Calculated properties

Sc2NiCu (P4/mmm) | r²SCAN | field gradient Vzz (Sc) 0.34 ×10²¹ V/m² | field gradient's asymmetry (Sc) 0.99 | quadrupole coupling size (Sc) 1.83 MHz | highest NQR line (Sc) 0.352 MHz | field gradient Vzz (Ni) 0.19 ×10²¹ V/m² | field gradient's asymmetry (Ni) 0.00
olivine-type LiNiPO4 | r2SCAN+U | energy above hull 0.0 meV/atom | density 3.88 g/cm³
wurtzite GaN (P63mc), P on N's site next to a vacancy of N | HSE06 | transition level above valence band (+3/+1) 0.42 eV | transition level below conduction band (+3/+1) 2.77 eV | transition level above valence band (+1/0) 2.71 eV | transition level below conduction band (+1/0) 0.49 eV | transition level above valence band (0/-1) 2.84 eV | transition level below conduction band (0/-1) 0.36 eV
CaMn3(P2O7)2 (P21/c) | r2SCAN+U | magnetic moment 0.23 μB/atom
MgPt2In (Pmm2) | HISS | lowest optical phonon at the zone centre (negative if imaginary) 16.82 cm⁻¹
Sc3SnCN (P-3m1) | r²SCAN | magnetisation 0.019 T | spin polarisation at Fermi level -32 %
BaSrMgAs2 (Cmc21) | PBEsol | lowest optical phonon at the zone centre (negative if imaginary) 62.83 cm⁻¹
SO3 (P21/c), +1.5% biaxial strain in the (001) plane | rVV10 | lowest optical phonon at the zone centre (negative if imaginary) 45.05 cm⁻¹
K4ThMo4O16 (I41/a) | r²SCAN | mean Bader charge (K) 0.89 e | mean Bader charge (Th) 2.93 e | mean Bader charge (Mo) 2.72 e | mean Bader charge (O) -1.08 e
W3MnCo4B4 (Pm) | r²SCAN | largest atomic moment 2.78 μB | magnetisation 0.00 T | size of the spin polarisation at Fermi level 0.00 % | lead of parallel spins over the best other order -8 meV per magnetic atom
Sc2Rh5In (Pbam) | r²SCAN | mean interband ε2 from 800 to 2500 nm 47
ScAgBi2 (P4/nmm) | r2SCAN+rVV10 | absorption of a small sphere in water (400 to 700 nm) 14 μm²/μm³ | absorption of a small sphere in water (700 to 1350 nm) 4.4 μm²/μm³